DFT results

Q: What does PBEsol+DMFT give for the tetragonal MoNiTi2(110) surface (P4/mmm, tetragonal) (t_film = 4.4 Å)?
A: The electronic heat capacity coefficient γ is 13.020 mJ/(mol K²).